Formula  Symmetry  Functional  Result
La3BiThO4Te  P4mm  HSE06  cell volume (Z = 1) 222.0 Å³
ThOs3Si2  P6/mmm  r²SCAN  cell volume 99.78 Å³; number of formula units Z 1
InTiF6  P-1  r²SCAN+U  cell volume (Z = 1) 113.1 Å³
Hf5Ru4Ni  P4/mmm  r²SCAN  cell volume 166.5 Å³; number of formula units Z 1; volume per atom 16.65 Å³
RuSi (ruthenium monosilicide)  F-43m  HSE06+D3  cell volume (Z = 4) 138.5 Å³
Ba2MgMoO6  Fm-3m  r²SCAN+rVV10  cell volume 525.2 Å³; number of atoms in the cell 40
Mg2Si  Fm-3m  PBEsol  cell volume (12 atoms) 253.0 Å³
demicheleite-(Br) (BiSBr)  Pnma  BEEF-vdW  cell volume (Z = 4) 374.6 Å³; volume per atom 31.22 Å³